Crystal & Space group & Functional & Result \\
\hline
Pd5Fe4 & No. 193 & r²SCAN & partial DOS of Fe 3d states at EF per eV and Fe atom 0.88; partial DOS of Pd 4d states at EF per eV and Pd atom 0.25 \\
Gd5Pb3 & P63/mcm & r²SCAN & partial DOS of Gd 5d states at EF per eV and Gd atom 0.43; partial DOS of Gd 4f states at EF per eV and Gd atom 0.004; partial DOS of Pb 6s states at EF per eV and Pb atom 0.003; partial DOS of Pb 6p states at EF per eV and Pb atom 0.056 \\